{"compound": "monoclinic Li4BeH6 (lithium beryllium hydride)", "space_group": "Cc, #9", "method": "r2SCAN meta-GGA", "distance to the convex hull [meV/atom]": 20, "cohesion energy [eV atom⁻¹]": 2.57, "mass density [g/cc]": 0.72}